Computed values

half-Heusler TiCoSb / DFT (PBEsol) / lowest q = 0 optical phonon frequency ν_opt (minus sign if imaginary) 238.3 1/cm / isotropic average of the lattice thermal conductivity tensor at room temperature 24.73 W/(m·K) / Tr(κ_L)/3 at room temperature with zero isotopic mass variance 25.31 W/(m·K); vs measured: thermal conductivity = 25 W/(m K) (half-Heusler, 323 K, undoped)
AsAlNSb (space group R3m) / DFT (PBEsol) / lowest q = 0 optical phonon frequency ν_opt (minus sign if imaginary) -94.69 1/cm
NbWCo6 (space group P-6m2, #187) / DFT (PBEsol) / lowest q = 0 optical phonon frequency ν_opt (minus sign if imaginary) 123.5 1/cm / phonon-limited in-plane resistivity ρ_ab at room temperature 17.21 uOhm cm / phonon resistivity ρ_ph parallel to c at room temperature 10.99 uOhm cm / total EPC strength λ 0.213 / electron mean free path λ (300 K) 8.422 nm
AlBAs2 (space group R3m, #160) / DFT (PBEsol) / lowest q = 0 optical phonon frequency ν_opt (minus sign if imaginary) 84.56 1/cm / isotropic average of the lattice thermal conductivity tensor at room temperature 56.23 W/(m·K) / κ_L (⊥ c, 300 K) 60.66 W/(m·K) / Tr(κ_L)/3 at room temperature with zero isotopic mass variance 56.77 W/(m·K)
CsRb3Cl2Br2 (space group I4/mmm, #139) / DFT (PBE) / lowest q = 0 optical phonon frequency ν_opt (minus sign if imaginary) 32.01 1/cm
antifluorite Li2Se (space group Fm-3m, #225), under uniaxial strain of -2% in the [111] direction / DFT (PBEsol) / lowest q = 0 optical phonon frequency ν_opt (minus sign if imaginary) 284.8 1/cm / isotropic average of the lattice thermal conductivity tensor at room temperature 11.34 W/(m·K) / κ_L (⊥ c, 300 K) 10.95 W/(m·K) / c-axis κ_lat at room temperature 12.12 W/(m·K) / Tr(κ_L)/3 at room temperature with zero isotopic mass variance 12.41 W/(m·K)
KLaS2 (space group R-3m, #166), external pressure of 1.5 GPa / DFT (PBEsol) / lowest q = 0 optical phonon frequency ν_opt (minus sign if imaginary) 104.8 1/cm / isotropic average of the lattice thermal conductivity tensor at room temperature 4.733 W/(m·K) / κ_L (⊥ c, 300 K) 5.721 W/(m·K) / c-axis κ_lat at room temperature 2.756 W/(m·K) / Tr(κ_L)/3 at room temperature with zero isotopic mass variance 4.760 W/(m·K)
ScAlP2 (space group P3m1, #156) / DFT-LDA / lowest q = 0 optical phonon frequency ν_opt (minus sign if imaginary) 69.30 1/cm
perovskite KTaO3, +0.75% biaxial strain parallel to (001) / DFT (PBEsol) / lowest q = 0 optical phonon frequency ν_opt (minus sign if imaginary) -67.52 1/cm
WMoIrAg (space group Pmm2, #25) / r2SCAN meta-GGA / lowest q = 0 optical phonon frequency ν_opt (minus sign if imaginary) 95.09 1/cm
ZrO2 (space group P42/nmc, #137) / DFT (PBEsol) / lowest q = 0 optical phonon frequency ν_opt (minus sign if imaginary) 117.5 1/cm / isotropic average of the lattice thermal conductivity tensor at room temperature 5.606 W/(m·K) / κ_L (⊥ c, 300 K) 6.225 W/(m·K) / c-axis κ_lat at room temperature 4.367 W/(m·K) / Tr(κ_L)/3 at room temperature with zero isotopic mass variance 5.627 W/(m·K); vs measured: thermal conductivity = 2.5 W/(m K) (tetragonal, ceramic, 293 K, Y2O3-stabilised (Y-TZP)), thermal conductivity = 2.3 W/(m K) (TZP ceramic)
NbCu2Ir (space group P4/mmm) / r2SCAN meta-GGA / lowest q = 0 optical phonon frequency ν_opt (minus sign if imaginary) 121.6 1/cm